DFT results

La$_2$NiCoO$_6$ (R$\bar{3}$) was studied in r2SCAN+U, where its energy above hull equals 0.0 meV/atom and its density equals 7.12 g/cm³.

Y3O4Br (Cmcm) was studied in DFT-r2SCAN, where its energy above hull equals 0.0 meV/atom, its cohesive energy equals 6.76 eV/atom and its density equals 4.93 g/cm³.

Within r2SCAN+rVV10, K$_2$PaTe$_3$ (C2/m) is found to have an energy above hull of 0.0 meV/atom, a cohesive energy of 3.98 eV/atom, a density of 5.07 g/cm³ and a formation energy with spin-orbit coupling of -1.270 eV/atom.

Na4H2O (Pbam) was studied in DFT-r2SCAN, where its energy above hull equals 45 meV/atom, its cohesive energy equals 2.39 eV/atom and its density equals 1.71 g/cm³.

Within DFT-r2SCAN, Na$_8$Sn$_4$O$_{11}$ (P1) is found to have an energy above hull of 53 meV/atom, a cohesive energy of 4.10 eV/atom, a density of 4.78 g/cm³ and a formation energy with spin-orbit coupling of -1.798 eV/atom.

SrGe$_3$Se$_4$ (Pm) was studied in r2SCAN+rVV10, where its energy above hull equals 76 meV/atom, its cohesive energy equals 3.84 eV/atom and its density equals 5.24 g/cm³.

Within DFT-r2SCAN, NaTlS$_2$O$_7$ (P$\bar{1}$) is found to have an energy above hull of 0.0 meV/atom, a cohesive energy of 4.19 eV/atom, a density of 4.16 g/cm³ and a formation energy with spin-orbit coupling of -1.543 eV/atom.

Within DFT-r2SCAN, CdGeIrO$_6$ (P$\bar{3}$1c) is found to have an energy above hull of 41 meV/atom, a cohesive energy of 4.44 eV/atom, a density of 7.41 g/cm³ and a formation energy with spin-orbit coupling of -1.214 eV/atom.

NaLaP$_2$O$_7$ (Pnma) was studied in DFT-r2SCAN, where its energy above hull equals 0.0 meV/atom, its cohesive energy equals 5.77 eV/atom and its density equals 3.80 g/cm³. As measured, NaLaP2O7 (Pnma) has a density of 3.81 g/cm³ (single crystal, calculated from X-ray cell, X-ray diffraction).

Within DFT-r2SCAN, YMg$_2$PaS$_6$ (R3) is found to have an energy above hull of 39 meV/atom, a cohesive energy of 5.02 eV/atom, a density of 4.04 g/cm³ and a formation energy with spin-orbit coupling of -1.859 eV/atom.

Fr$_2$AuBr (R$\bar{3}$m) was studied in r2SCAN+rVV10, where its energy above hull equals 86 meV/atom, its density equals 6.17 g/cm³ and its formation energy with spin-orbit coupling equals -1.025 eV/atom.

CaY$_2$Se$_4$ (P2/m) was studied in r2SCAN+rVV10, where its energy above hull equals 17 meV/atom, its cohesive energy equals 5.32 eV/atom and its density equals 4.53 g/cm³. Measurements on CaY2Se4 (Yb3Se4 type) find a density of 4.47 g/cm³ (X-ray).